Calculated properties

1. La2AgAs2O in C2/m, monoclinic: r2SCAN unit cell volume 539.2 Å³, number of atoms in the cell 24, volume per atom 22.47 Å³
2. Nb2CSi in R-3m, rhombohedral: r2SCAN unit cell volume (hexagonal axes, Z = 3) 170.4 Å³
3. CaPb2Zr3O9 in P4mm, tetragonal: PET-MAD-S 1.6 (machine-learned potential) unit cell volume (15 atoms) 216.8 Å³
4. AgYAl in P63/mmc, hexagonal: r2SCAN unit cell volume 129.8 Å³, number of formula units Z 2
5. rutile-type ruthenium dioxide: MACE-MPA-0 (machine-learned potential) unit cell volume 65.84 Å³, number of atoms in the cell 6
6. ScGaN2 in P4/mmm, tetragonal: PET-OMAD-S (machine-learned potential) unit cell volume 41.75 Å³, number of formula units Z 1
7. LaCBr in C2/m, monoclinic: r2SCAN unit cell volume 315.5 Å³, number of atoms in the cell 12, volume per atom 26.29 Å³
8. ordered In0.8Al0.2Sb in I-4m2, tetragonal: PET-OMAD-S (machine-learned potential) unit cell volume (20 atoms) 668.4 Å³
9. L12 Pd3Sn in Pm-3m: r2SCAN unit cell volume (Z = 1) 64.08 Å³
10. MnGa2Al6 in P-62m, hexagonal: HSE12 unit cell volume (Z = 1) 139.1 Å³
11. InAlBi2 in Pmmn, orthorhombic: HSE06 unit cell volume 220.8 Å³, number of formula units Z 2
12. ScGaTiO5 in P21/c: r²SCAN+U unit cell volume (32 atoms) 352.0 Å³
13. CsFe2Sb2 in I4/mmm: PET-OMat-S (machine-learned potential) (remark: doubtful: it relaxed to a cell whose proportions differ from the given one's by over 8%) unit cell volume (Z = 2) 262.5 Å³
14. perovskite lutetium nickelate in Pnma, orthorhombic: PBE+U unit cell volume (20 atoms) 210.2 Å³
15. NaLi2SeCl in I4mm: SCAN+rVV10 unit cell volume (10 atoms) 215.6 Å³
16. NaCrF6 in R-3, rhombohedral: r²SCAN+U unit cell volume (hexagonal axes) 327.1 Å³, number of atoms in the cell 24